Calculated properties

crystal & symmetry & theory & remark & result \\
\hline
rock-salt TiC & - & DFT (r2SCAN) & - & cell volume 81.34 Å³; number of formula units Z 4 \\
Cu2STe & P4mm & DFT-LDA & - & volume of the unit cell 71.55 Å³; number of atoms in the cell 4 \\
Au6 Ni2 Ta1 & C2/m, No. 12 & DFT (r2SCAN) & - & volume of the conventional unit cell 288.6 Å³; number of formula units Z 2 \\
Cl6 Cs1 Na1 Pu1 & P-31c, No. 163 & r2SCAN+U & - & cell volume 666.7 Å³; number of atoms in the cell 18 \\
N & Immm, No. 71 & rev-vdW-DF2 & - & unit cell volume (4 atoms) 82.66 Å³; volume per atom 20.66 Å³ \\
Xe & P63/mmc & r2SCAN+D4+SOC & - & volume of the conventional unit cell (2 atoms) 124.4 Å³ \\
Co4 Si1 & R-3m, No. 166 & DFT (r2SCAN) & - & unit cell volume (hexagonal axes) 161.1 Å³; number of formula units Z 3 \\
Li2Ac3Rh7 & R-3m & DFT (r2SCAN) & - & unit-cell volume (hexagonal axes, Z = 3) 670.7 Å³ \\
Cu1 O4 Y2 & I4/mmm, No. 139 & DFT (PBEsol) & - & unit-cell volume (Z = 2) 169.1 Å³ \\
Co2 Fe1 Ga1 In3 & C2/m, No. 12 & SevenNet-l3i5 (machine-learned potential) & - & volume of the conventional unit cell 232.1 Å³; number of formula units Z 2 \\
Nb2 Ta1 W3 & P4/mmm, No. 123 & DFT (r2SCAN) & - & conventional cell volume (6 atoms) 100.9 Å³ \\
As1 P1 V1 & C2/m, No. 12 & WC & - & conventional cell volume (12 atoms) 179.0 Å³ \\
TiTaSi2 & R-3m & DFT (PBE) & - & unit-cell volume (hexagonal axes) 201.6 Å³; number of atoms in the cell 12 \\
Ni6 Sb1 Si1 & P4/mmm, No. 123 & BLYP & - & volume of the unit cell (8 atoms) 99.93 Å³; volume per atom 12.49 Å³ \\
Ag6 F9 V2 & C2/c, No. 15 & r2SCAN+U & - & cell volume 956.1 Å³; number of atoms in the cell 68 \\
In2 Se1 Te1 & P1, No. 1 & PET-OMAD-S+D3(BJ) (machine-learned potential) & doubtful: it relaxed to a cell whose proportions differ from the given one's by over 8% & unit cell volume 104.8 Å³; number of formula units Z 1; volume per atom 26.20 Å³ \\